Task: estimate the MS2 result for KBaHgSb [F-43m].
Answer: volume of the unit cell 567.5 Å³ and number of atoms in the cell 16

Q: What does SevenNet-0 (machine-learned potential) give for SnCuLa [P63/mmc]?
A: The unit cell volume (6 atoms) is 151.9 Å³.

Q: What does r2SCAN give for LuTa7O19 [P-6c2]?
A: The volume of the conventional unit cell (54 atoms) is 662.0 Å³ and the volume per atom is 12.26 Å³.

Q: What does PBEsol give for Cr5V3 [Cmmm]?
A: The cell volume V is 187.1 Å³, the number of atoms in the cell is 16 and the volume per atom is 11.69 Å³.

Q: What does r2SCAN+rVV10 give for Hf2In5 [P4/mbm]?
A: The conventional cell volume is 320.3 Å³ and the number of formula units Z is 2.

Q: What does r2SCAN+rVV10 give for Bi3Te2S [P-3m1]?
A: The unit-cell volume (12 atoms) is 389.2 Å³.

Q: What does r2SCAN+rVV10 give for SrPbSn2Cl8 [P-1]?
A: The conventional cell volume is 364.8 Å³ and the number of atoms in the cell is 12.

Q: What does r2SCAN+rVV10 give for Pt4H [Pm-3m]?
A: The volume of the unit cell is 63.45 Å³ and the number of formula units Z is 1.

Task: estimate the r2SCAN result for Cu2ScLa [P4/mmm].
Answer: cell volume (4 atoms) 80.56 Å³ and volume per atom 20.14 Å³

Q: What does rev-vdW-DF2 give for tin(II) sulfate (SnSO4) [Pnma]?
A: The unit-cell volume is 328.5 Å³, the number of formula units Z is 4 and the volume per atom is 13.69 Å³.

Task: estimate the PBEsol result for VBaSe2H [P4/mmm] (remark: not the ground state).
Answer: unit cell volume (Z = 1) 101.4 Å³

Q: What does r2SCAN give for LuIr3B [Pm-3m]?
A: The cell volume V is 72.50 Å³ and the number of atoms in the cell is 5.